formula	space group	case	method	volume [Å³ per atom]
rhombohedral ordered Ga0.6Al0.4P0.8As0.2	R3m, no. 160	biaxially strained by +0.5% in the (0001) plane	PET-OMat-S+D3(BJ) (machine-learned potential)	20.9
monoclinic CaPo4Y2	P2/m, no. 10	-	r2SCAN+rVV10	36.4
monoclinic ordered In0.5Al0.5Cl3	C2, no. 5	-	rVV10	24.7
Y2Au6Zn	P-3m1	-	r2SCAN meta-GGA	20.0